Compound & Space group & Functional & Absorption of a small sphere in water (400 to 700 nm) [μm²/μm³] & Absorption of a small sphere in water (700 to 1350 nm) [μm²/μm³] \\
\hline
ScZrCoRu & P4mm, tetragonal & r2SCAN meta-GGA & 11 & 5.1 \\
La4InSnN & Cmcm & r2SCAN meta-GGA & 19 & 7.0 \\
YZr2Ru & Immm & r2SCAN meta-GGA & 14 & 4.8 \\
SrAu6Ga & R-3m, rhombohedral & r2SCAN meta-GGA & 20 & 4.1 \\